Computed values

Ga4P2AsSb in Cm, #8 by PBEsol => unit cell volume 362.2 Å³, number of formula units Z 2, volume per atom 22.64 Å³
cubic SrVO3 by r²SCAN+U => cell volume 56.80 Å³, number of formula units Z 1
Ni3In in I4/mmm, #139 by PET-OMat-S (machine-learned potential) => unit cell volume (8 atoms) 103.8 Å³
rubidium metaborate (RbBO2) in R-3c, #167 by r2SCAN => volume of the conventional unit cell (hexagonal axes, 72 atoms) 1161 Å³
V2BrCl3 in C2/m, #12 by r²SCAN+U+rVV10 => unit cell volume (24 atoms) 548.4 Å³
Al2SbP in I-42d, #122 by r²SCAN+rVV10 => unit cell volume 389.3 Å³, number of formula units Z 4, volume per atom 24.33 Å³
FeSn8 in P-62m, #189 by vdW-DF2 => conventional cell volume (9 atoms) 276.7 Å³
Zr4CoZn in P4/mcc by r2SCAN => cell volume V 231.2 Å³, number of formula units Z 2, volume per atom 19.27 Å³
FeB-type hafnium monosilicide by PET-OMAD-S (machine-learned potential) => conventional cell volume 133.8 Å³, number of formula units Z 4
Li4TiS4 in I-42m, #121 by PBEsol => volume of the unit cell (18 atoms) 363.0 Å³
SrLu2ZnO5 in P3m1, #156 by HSEsol => cell volume V (Z = 1) 120.1 Å³, volume per atom 13.35 Å³
LiFeBiNbO6 in Pm, #6 by PBEsol => unit cell volume 136.8 Å³, number of formula units Z 1